Computed values

DFT (r2SCAN) run on triclinic Sm2Mn3Sb4S12 (P-1, #2) finished: TMF (4f moments excluded) = 203 K, Weiss constant θ without 4f-electron moments = -214 K, magnon band width = 21 meV, maximum magnon velocity v_max = 8.0 km s⁻¹